Calculated properties

amorphous Hf85La15 oxide was studied in r²SCAN+rVV10 (remark: a learned potential made the glass), where its Cahill-Pohl minimum thermal conductivity at room temperature equals 0.88 W/m-K, its Cahill-Pohl minimum thermal conductivity at high temperature equals 0.97 W/m-K, its speed of sound (longitudinal) equals 4.64 km s⁻¹ and its transverse elastic wave velocity equals 2.46 km s⁻¹.